First-principles data

crystal & symmetry & method & result \\
\hline
YPb3 & Pm-3m & LDA & unit-cell volume 107.8 Å³; number of formula units Z 1 \\
Mn4Fe3Ni & P-4m2 & SevenNet-l3i5 (machine-learned potential) & unit-cell volume (Z = 1) 85.60 Å³ \\
MoSTe & F-43m & PET-OMAD-S (machine-learned potential) & unit-cell volume 1047 Å³; number of atoms in the cell 48 \\
LaB2O4Cl & P-1 & PBEsol+D3 & unit-cell volume (Z = 2) 207.9 Å³ \\
In3GaAs3Bi & Cm & r²SCAN & unit-cell volume (16 atoms) 469.3 Å³ \\
Au4PbSiP4 & Amm2 & PET-OMat-S (machine-learned potential) & unit-cell volume (Z = 2) 415.0 Å³; volume per atom 20.75 Å³ \\
Mg2La3Cd & Amm2 & PET-OMat-S (machine-learned potential) & unit-cell volume (Z = 2) 355.0 Å³ \\
Cs12HfSiTe2F16 & R-3m & r2SCAN+rVV10 & unit-cell volume (hexagonal axes) 2441 Å³; number of atoms in the cell 96 \\
FeCuSb4 & P2/m & r²SCAN & unit-cell volume (Z = 1) 133.4 Å³ \\
PtNi3Si4 & Pm & r2SCAN+rVV10 & unit-cell volume 101.1 Å³; number of formula units Z 1; volume per atom 12.63 Å³ \\
Sr4GaSb & Pmn21 & r2SCAN+rVV10 & unit-cell volume (Z = 2) 434.8 Å³ \\
LuCu4In & F-43m & LDA & unit-cell volume (Z = 4) 340.1 Å³ \\
BeCdZnSe3 & P3m1 & MACE-MPA-0 (machine-learned potential) & unit-cell volume 141.2 Å³; number of formula units Z 1 \\
ordered Cd0.4Zn0.6 & P-3m1 & r2SCAN+SOC & unit-cell volume 95.55 Å³; number of atoms in the cell 5 \\
CdZnSe2 & R3m & PBE+D4 & unit-cell volume (hexagonal axes) 307.5 Å³; number of atoms in the cell 12; volume per atom 25.63 Å³ \\
CoAuTl2Al2 & R-3m & PBE & unit-cell volume (hexagonal axes, Z = 3) 390.0 Å³ \\